First-principles data

| Formula | Space group | Method | Long-wave refractive index by DMFT |
|---|---|---|---|
| orthorhombic NdCrO<sub>3</sub> | Pnma, orthorhombic | r2SCAN+DMFT at 600 K with no U on the anions, paramagnetic, at long wavelengths | 2.293 |